Computed values

r2SCAN run on Ti2CdN in Cmcm, No. 63 finished: lowest zone-centre optic mode frequency (negative when imaginary) = 45.29 1/cm
r2SCAN run on Pd7Cd in Fm-3m, No. 225, +1.2% uniaxial strain parallel to [110] finished: lowest zone-centre optic mode frequency (negative when imaginary) = 86.74 1/cm
PBEsol run on WPt5 in P-62m, No. 189 finished: lowest zone-centre optic mode frequency (negative when imaginary) = 79.98 1/cm
r2SCAN run on In4Al4NAs7 in R3m, No. 160 finished: lowest zone-centre optic mode frequency (negative when imaginary) = 27.36 1/cm
r2SCAN run on Zn3AsBr3 in Pm, No. 6 finished: lowest zone-centre optic mode frequency (negative when imaginary) = 41.87 1/cm, relative permittivity ε_r (electronic contribution, averaged over directions) = 4.696, polarization-averaged long-wavelength refractive index = 2.167
SevenNet-l3i5 (machine-learned potential) run on Pb2AlTaO6 in Fm-3m, No. 225 finished: lowest zone-centre optic mode frequency (negative when imaginary) = 34.17 1/cm
SevenNet-l3i5 (machine-learned potential) run on Mg2PdO4 in Cmmm finished: lowest zone-centre optic mode frequency (negative when imaginary) = 135.2 1/cm
MACE-MPA-0 (machine-learned potential) run on Zr6AuAg in Pm-3, No. 200 finished: lowest zone-centre optic mode frequency (negative when imaginary) = 81.78 1/cm
HSE06 run on Ti2AlC in R-3m, -1.5% biaxial strain in the (11-20) plane finished: lowest zone-centre optic mode frequency (negative when imaginary) = 192.6 1/cm
r2SCAN run on MgY2ScN in P4/mmm, No. 123 finished: lowest zone-centre optic mode frequency (negative when imaginary) = 116.2 1/cm
PBEsol run on ScHfRhZn in P4mm finished: lowest zone-centre optic mode frequency (negative when imaginary) = 112.0 1/cm, e-ph resistivity at 300 K (I ∥ ab) = 44.76 μΩ cm, c-axis electron-phonon resistivity at 300 K = 59.05 μΩ cm, electron-phonon coupling constant λ = 0.836, electron mean free path (EMFP) at 300 K = 2.861 nm
MACE-MPA-0 (machine-learned potential) run on Cs2TiTeO6 in Fm-3m finished: lowest zone-centre optic mode frequency (negative when imaginary) = -235.3 1/cm
MACE-MPA-0 (machine-learned potential) run on LaAgOSe in P4/nmm finished: lowest zone-centre optic mode frequency (negative when imaginary) = 39.92 1/cm
r2SCAN run on Li2CdI4 in P-42m, No. 111 finished: lowest zone-centre optic mode frequency (negative when imaginary) = 39.83 1/cm, relative permittivity ε_r (electronic contribution, averaged over directions) = 3.461, polarization-averaged long-wavelength refractive index = 1.860, double refraction (n_e − n_o) = 0.004
PBEsol run on Mg2Zn2STe3 in Pmm2, No. 25, uniaxial strain ∥ [100]: +3%, transverse dimensions constant finished: lowest zone-centre optic mode frequency (negative when imaginary) = 46.38 1/cm
HSE06+D3 run on alpha-As2Te3, +1% (001) biaxial strain finished: lowest zone-centre optic mode frequency (negative when imaginary) = 38.05 1/cm
MACE-MPA-0+D3(BJ) (machine-learned potential) run on BaZnOSe in P6_3mc, No. 186 finished: lowest zone-centre optic mode frequency (negative when imaginary) = 46.86 1/cm
r2SCAN run on Au2CdSiTe4 in I-42m finished: lowest zone-centre optic mode frequency (negative when imaginary) = 11.01 1/cm
SevenNet-l3i5 (machine-learned potential) run on Cs2CaSnO4 in P2/m, No. 10 finished: lowest zone-centre optic mode frequency (negative when imaginary) = 19.56 1/cm
HSE06+D3 run on C22F14 in C2/m, No. 12 finished: lowest zone-centre optic mode frequency (negative when imaginary) = 20.02 1/cm
r2SCAN run on Sb4O7 in P-1, No. 2 finished: lowest zone-centre optic mode frequency (negative when imaginary) = 33.57 1/cm, relative permittivity ε_r (electronic contribution, averaged over directions) = 4.833, polarization-averaged long-wavelength refractive index = 2.198
PET-OMAD-S (machine-learned potential) run on K2MgPbI6 in Fm-3m finished: lowest zone-centre optic mode frequency (negative when imaginary) = -43.26 1/cm
PBEsol run on TaNb5As2P4 in Imm2, No. 44, -1% (001) biaxial strain finished: lowest zone-centre optic mode frequency (negative when imaginary) = 61.97 1/cm
r2SCAN run on La2PdZnO6 in R-3, No. 148 finished: lowest zone-centre optic mode frequency (negative when imaginary) = 48.41 1/cm
PET-MAD-S 1.6 (machine-learned potential) run on TaRhCu2 in I4/mmm, No. 139 finished: lowest zone-centre optic mode frequency (negative when imaginary) = 135.3 1/cm
PET-MAD-S 1.6 (machine-learned potential) run on BeZnS2 in I-42d, No. 122 finished: lowest zone-centre optic mode frequency (negative when imaginary) = 116.5 1/cm, average lattice thermal conductivity at 300 K = 19.68 W m⁻¹ K⁻¹, κ_L perpendicular to c at 300 K = 19.96 W m⁻¹ K⁻¹, lattice contribution to the c-axis thermal conductivity at 300 K = 19.12 W m⁻¹ K⁻¹, orientation-averaged phonon thermal conductivity at 300 K for isotopically pure material = 20.96 W m⁻¹ K⁻¹
HSE06 run on MnAu2 in I4/mmm, No. 139 finished: lowest zone-centre optic mode frequency (negative when imaginary) = 97.77 1/cm
SevenNet-l3i5 (machine-learned potential) run on Ti2CoAl3 in R-3m finished: lowest zone-centre optic mode frequency (negative when imaginary) = 59.82 1/cm
r2SCAN run on ScInAl2N4 in C2/m, No. 12 finished: lowest zone-centre optic mode frequency (negative when imaginary) = 169.3 1/cm, average lattice thermal conductivity at 300 K = 13.18 W m⁻¹ K⁻¹, orientation-averaged phonon thermal conductivity at 300 K for isotopically pure material = 13.19 W m⁻¹ K⁻¹
SevenNet-0 (machine-learned potential) run on NbCu2Al in P63/mmc finished: lowest zone-centre optic mode frequency (negative when imaginary) = 94.93 1/cm
rigid-ion Morse (force field) run on scheelite ZrGeO4, -1.6% (100) biaxial strain finished: lowest zone-centre optic mode frequency (negative when imaginary) = 172.8 1/cm
r2SCAN run on Cd2OS in Pnma, No. 62 finished: lowest zone-centre optic mode frequency (negative when imaginary) = 31.07 1/cm, average lattice thermal conductivity at 300 K = 1.862 W m⁻¹ K⁻¹, orientation-averaged phonon thermal conductivity at 300 K for isotopically pure material = 1.873 W m⁻¹ K⁻¹